Calculated properties

## L12 TiPt3 [Pm-3m, #221], +1% [111] uniaxial strain
r²SCAN results
softest optical mode frequency at q = 0 (negative if unstable): 94.41 cm^-1

## rhombohedral Mg2Hg2Se3Te [R3m, #160]
vdW-DF3-opt2 results
softest optical mode frequency at q = 0 (negative if unstable): 16.91 cm^-1

## monoclinic BeZn5SSe5 [Pm, #6], at 1 GPa
GGA-PBEsol results
softest optical mode frequency at q = 0 (negative if unstable): 48.44 cm^-1
ε∞ (isotropic average): 6.945
long-wavelength refractive index n∞ averaged over polarisation directions: 2.635

## cubic Ta3CrRu4 [Im-3m, #229], in the unit cell of V3CrRu4
PET-OMat-S (machine-learned potential) results
softest optical mode frequency at q = 0 (negative if unstable): 25.83 cm^-1

## rhombohedral BaAlCu2 [R3m, #160]
HSE results
softest optical mode frequency at q = 0 (negative if unstable): 47.58 cm^-1

## tetragonal Ti2Cr [I4/mmm, #139]
MACE-MPA-0 (machine-learned potential) results
softest optical mode frequency at q = 0 (negative if unstable): 140.8 cm^-1

## tetragonal LuZrTi2P2 [I4mm, #107], (001) in-plane biaxial strain of -1.5%
GGA-PBEsol results
softest optical mode frequency at q = 0 (negative if unstable): 132.3 cm^-1

## cubic W2MnRu [Fm-3m, #225]
PET-OMat-S (machine-learned potential) results
softest optical mode frequency at q = 0 (negative if unstable): 64.72 cm^-1

## monoclinic Sn2S3 [C2/m, #12]
LDA results
softest optical mode frequency at q = 0 (negative if unstable): 61.62 cm^-1

## chalcopyrite AgAlS2, (110) in-plane biaxial strain of -1.2%
GGA-PBEsol results
softest optical mode frequency at q = 0 (negative if unstable): 30.36 cm^-1

## trigonal GaGeO3 [P-31m, #162], uniaxial [11-20] strain of -3.6%, laterally clamped
GGA-PBEsol results
softest optical mode frequency at q = 0 (negative if unstable): 139.4 cm^-1
ε∞ (isotropic average): 4.014
long-wavelength refractive index n∞ averaged over polarisation directions: 2.003

## cubic Cs3NaS [Pm-3m, #221]
SOGGA results
softest optical mode frequency at q = 0 (negative if unstable): 18.88 cm^-1
double refraction (ne − no): 0.000

## rhombohedral ordered Ge0.875Si0.125 [R3m, #160]
GGA-PBEsol results
softest optical mode frequency at q = 0 (negative if unstable): 50.60 cm^-1

## monoclinic ordered Sc2Se2.5S0.5 [Pm, #6]
GGA-PBEsol results
softest optical mode frequency at q = 0 (negative if unstable): 64.22 cm^-1

## trigonal Mn2FeNi9 [P-3m1, #164]
GGA-PBEsol results
softest optical mode frequency at q = 0 (negative if unstable): 132.9 cm^-1

## trigonal Zr2HfS2Se4 [P3m1, #156]
rVV10 results
softest optical mode frequency at q = 0 (negative if unstable): 19.61 cm^-1